Simulation summary

crystal  symmetry  theory  mean Bi–neighbor distance (5 nearest neighbors) [Å]
BiSb$_3$S$_4$Br$_4$  P1, no. 1  r2SCAN+D3(BJ)  2.810